When orthorhombic Hf3NbO8 [Pmm2] is calculated with GGA-PBEsol, the unit cell volume is 129.6 Å³ and the number of atoms in the cell is 12.

We ran HSE06 on tetragonal Hg2Be5S7 [I-4m2] and found that its unit cell volume is 478.9 Å³ and its number of atoms in the cell is 28.

When hexagonal NbFeGa [P-62m] is calculated with r²SCAN, the unit cell volume (Z = 3) is 133.2 Å³ and the volume per atom is 14.80 Å³.

We ran r2SCAN-L on orthorhombic IrAl2 [Immm] and found that its unit cell volume is 84.36 Å³ and its number of atoms in the cell is 6.

When monoclinic Ca2Ag2Ge [C2/m] is calculated with r²SCAN, the unit cell volume (20 atoms) is 481.6 Å³.

We ran HSE06 on NbCu2 [Immm] and found that its unit cell volume (6 atoms) is 83.50 Å³.

We ran GGA-PBEsol on orthorhombic Ru3Al [Immm] and found that its unit cell volume is 106.7 Å³ and its number of formula units Z is 2.

We ran LDA on NbS [Fm-3m] and found that its unit cell volume (8 atoms) is 122.2 Å³ and its volume per atom is 15.28 Å³.

When monoclinic SrTcO3 [C2/c] is calculated with r²SCAN, the unit cell volume is 760.8 Å³ and the number of formula units Z is 12.

We ran Stillinger-Weber (force field) on ZnCdHg8S10 [C222] and found that its unit cell volume is 982.2 Å³ and its number of formula units Z is 2.

We ran vdW-DF2 on hexagonal LuMnO3 [P6_3cm] and found that its unit cell volume (Z = 6) is 382.5 Å³.

We ran r²SCAN on BaSiF6 [P63mc] and found that its unit cell volume is 236.0 Å³ and its number of atoms in the cell is 16.